First-principles data

## RuCoBaGe$_2$ (#119)
DFT-r2SCAN results
mean Ba Bader volume: 25.8 Å^3
mean Co Bader volume: 14.7 Å^3
mean Ru Bader volume: 19.8 Å^3
mean Ge Bader volume: 21.0 Å^3

## ZnCoFeNb (#216)
DFT-r2SCAN results
mean Nb Bader volume: 13.9 Å^3
mean Fe Bader volume: 13.1 Å^3
mean Co Bader volume: 13.4 Å^3
mean Zn Bader volume: 12.5 Å^3